Computed values

| crystal | space group | functional | calculated excess of the least direct gap over the band gap by G0W0 with spin-orbit coupling [eV] |
|---|---|---|---|
| ZnY3PO3F2 | R-3m | G0W0@r²SCAN (with r²SCAN's spin-orbit coupling added) | 0.00 |